At the r2SCAN+SOC level, Na2Li2CaBi2 (R-3m) shows a unit cell volume (hexagonal axes, Z = 3) of 557.0 Å³. According to PET-OMat-S (machine-learned potential), FeMn6N2Pt (P4/mmm) has a unit cell volume of 115.2 Å³ and a number of formula units Z of 1.